- monoclinic Sr3Pt2O6 (C2/c): DFT-r2SCAN electron effective mass mn* (density of states) 10 m0, conduction band effective density of states Nc at 300 K 8.1e+20 cm⁻³, E_CB2 − E_CB1 0.00 eV, hole effective mass mh* 3.4 m0, hole DOS mass mdh 3.7 m0, Nv at 300 K 1.8e+20 cm⁻³